Calculated properties

Rb3Sb2Cl9 [P-3m1]
functional: r2SCAN+rVV10
unit-cell volume: 429.5 Å³
number of atoms in the cell: 14

orthorhombic BaSi2O5
functional: r²SCAN
unit-cell volume (Z = 4): 483.5 Å³

Cd2GeSe4 [Aem2]
functional: PET-OMAD-S (machine-learned potential)
unit-cell volume (28 atoms): 727.9 Å³

MnSiN2 [Pna21]
functional: HSE
unit-cell volume (Z = 4): 172.6 Å³
volume per atom: 10.79 Å³

Cs2SnICl5 [I4mm]
functional: GGA-PBE
unit-cell volume: 669.5 Å³
number of formula units Z: 2

NH4Fe(SO4)2 [R3]
functional: r2SCAN+U+rVV10
unit-cell volume (hexagonal axes, Z = 3): 472.8 Å³

Mg3CuZn5 [P-3m1]
functional: r²SCAN
unit-cell volume (Z = 2): 280.6 Å³

CaBe2P2 [P-3m1]
functional: HSEsol
unit-cell volume (5 atoms): 78.35 Å³
volume per atom: 15.67 Å³

Mg4Pt5Al [P4/mmm]
functional: r²SCAN
unit-cell volume (10 atoms): 152.7 Å³

MgTe [F-43m]
functional: PET-OMat-S (machine-learned potential)
unit-cell volume: 276.3 Å³
number of formula units Z: 4

MnSO3 [R-3]
functional: r2SCAN+U
unit-cell volume (hexagonal axes): 1165 Å³
number of atoms in the cell: 90
volume per atom: 12.94 Å³

MoSi2C3 [P3m1]
functional: GGA-PBE
unit-cell volume (Z = 2): 135.1 Å³

rhombohedral BiAlO3 [R3c]
functional: MACE-MPA-0 (machine-learned potential)
unit-cell volume (hexagonal axes, Z = 6): 348.5 Å³
volume per atom: 11.62 Å³

Cu2HgGeS4 [C2]
functional: r²SCAN
unit-cell volume: 319.7 Å³
number of atoms in the cell: 16

Be2V(PO4)2 [P21/c]
functional: r2SCAN+U
unit-cell volume (Z = 2): 261.3 Å³

rock-salt TlCl [Fm-3m]
functional: PW91
unit-cell volume (8 atoms): 269.0 Å³

PbO2 [C2/m]
functional: r²SCAN
unit-cell volume: 264.7 Å³
number of atoms in the cell: 18
volume per atom: 14.70 Å³

RuO2 [P42/mnm]
functional: GFN1-xTB (tight binding)
unit-cell volume: 63.38 Å³
number of atoms in the cell: 6

Ca3WInAs5 [Pm]
functional: r²SCAN
unit-cell volume: 1517 Å³
number of formula units Z: 6

L11 PtCo [R-3m]
functional: MEAM (force field)
unit-cell volume (hexagonal axes, Z = 3): 81.72 Å³

Fe2ZrS7 [Amm2]
functional: r2SCAN+rVV10
unit-cell volume: 436.4 Å³
number of atoms in the cell: 20

epsilon-TiH2 [I4/mmm]
functional: r²SCAN
unit-cell volume: 42.58 Å³
number of atoms in the cell: 6

KHgBi [F-43m]
functional: r²SCAN
unit-cell volume (12 atoms): 406.1 Å³

Mo3SnSe8 [P-6m2]
functional: r2SCAN+rVV10
unit-cell volume (12 atoms): 263.4 Å³

Mn3Hg3S4Te2 [P3m1]
functional: GGA-PBEsol
unit-cell volume: 308.3 Å³
number of formula units Z: 1
volume per atom: 25.69 Å³

Cd3Hg2SSe4 [R3m]
functional: r²SCAN
unit-cell volume (hexagonal axes): 852.1 Å³
number of formula units Z: 3
volume per atom: 28.40 Å³

CaC4O4 [I41/amd]
functional: SevenNet-0+D3(BJ) (machine-learned potential)
unit-cell volume: 484.5 Å³
number of formula units Z: 4

Cd3ZnTe4 [P-43m]
functional: MS-PBEl
unit-cell volume: 270.1 Å³
number of formula units Z: 1
volume per atom: 33.76 Å³

Be2ZnCdSe4 [Pm]
functional: r²SCAN
unit-cell volume (8 atoms): 168.4 Å³

VMo2 [P21/m]
functional: r²SCAN
unit-cell volume: 88.85 Å³
number of atoms in the cell: 6

AlAsO4 [P21]
functional: MACE-MPA-0 (machine-learned potential)
unit-cell volume (12 atoms): 213.6 Å³

InAlPSb [R3m]
functional: LAK
unit-cell volume (hexagonal axes): 341.4 Å³
number of formula units Z: 3